Calculated properties

| crystal | symmetry | case | theory | remark | result |
|---|---|---|---|---|---|
| olivine-type GeInLiO₄ | - | - | r2SCAN | - | upper limit of the phonon spectrum 854 cm^-1; highest Γ-point LO phonon wavenumber 854 cm^-1; phonon band centre 371 cm^-1; T_D derived from the average phonon frequency 711 K; width of the largest phonon bandgap 66 cm^-1; zero-point energy (ZPE) 68.9 meV per atom |
| AlNbNiRu | I4̄m2 | - | r2SCAN-L | - | V/N 14.1 Å³/atom |
| SeZn | - | Hᵢ-Cl(Se) complex | r2SCAN | Cl_Se–H_i(+2) is lower with its parts further apart | charge-state transition level (+2/0) referenced to the VBM 0.55 eV |
| GeRh₃Sm₂ | R3̄m | - | r2SCAN | - | K_0 144 GPa |
| Fr₂Se₃Zn₂ | C2/m | - | r2SCAN+rVV10 | - | E above hull 64 meV per atom; ρ_calc 6.22 g/cm³; formation energy with SOC -1.059 eV per atom |
| ordered Ge₀.₅Si₂.₅N₄ | F4̄3m | under 2 GPa | PBEsol | - | frequency of the lowest Γ-point optical mode (negative values denote imaginary frequencies) 284.2 cm^-1; mean κ_lat (T = 300 K) 85.46 W/mK; mean phonon thermal conductivity κ_ph at room temperature, excluding phonon-isotope scattering 91.40 W/mK |
| C₁₄H₁₂N₄O₄ | Pc | - | r2SCAN+rVV10 | - | mean Bader effective charge Q_B of C 0.29 e; mean Bader effective charge Q_B of H 0.19 e; mean Bader effective charge Q_B of O -0.89 e; mean Bader effective charge Q_B of N -0.69 e |
| P4̄m2 AlGaAs₂(100) [zincblende (110)]/P4mm barium titanate (110) | - | - | r2SCAN+rVV10 | - | work of interfacial separation 1.69 J/m^2; minimum interfacial distance 1.80 Å; interfacial dipole energy 1.75 eV |
| ordered Ba₀.₂₅Sr₀.₇₅MnO₃ | P3̄m1 | - | r2SCAN+U | - | maximum local moment m_max 2.53 Bohr magnetons; volume magnetization μ_0M 0.00 T; energy of the lowest non-ferromagnetic order relative to the ferromagnetic state -66 meV per magnetic atom |
| LaCm₃O₄Br₄ | Amm2 | - | r2SCAN+rVV10 | - | E above hull 4 meV per atom; crystal binding energy relative to isolated atoms 5.98 eV per atom; ρ_calc 8.54 g/cm³; total magnetic moment 0.00 μB per formula unit; formation energy with SOC -3.126 eV per atom |
| Na4Ag3BaF12 | Im-3 | - | HSE06 | - | magnitude of the largest Ag magnetic moment within atomic spheres 0.60 Bohr magnetons |
| BaCdF₈Sn₂ | P2/m | - | r2SCAN+rVV10 | - | exfoliation energy (E_exf) 25.7 meV Å⁻²; exfoliation energy 69 meV per atom; rigid-layer exfoliation energy 40.4 meV Å⁻² |
| FeCd2Ag | P4/mmm | - | HSE06 | doubtful: the cells may differ in a second way, such as a distortion that only some of them made, so their differences needn't come from the stated change | magnetization M 0.77 μB/atom |
| Au₂LaSi₂ | I4/mmm | - | r2SCAN | - | shear modulus 55.1 GPa; Young's modulus 143 GPa; Poisson's ratio σ 0.30; ρ_calc 9.98 g/cm³; hydrostatic bulk modulus 116 GPa; A_U 0.47 |
| (101̄0) AuHf₃Sb₂Zr₃ surface | P6̄2m | 13.3 Å slab | r2SCAN | - | vacuum work function 4.01 eV |
| Au₄Mg₂Ni | I4/mmm | - | r2SCAN | - | ε_2^inter(3 eV) 7.5; ε_2^inter(5 eV) 4.4 |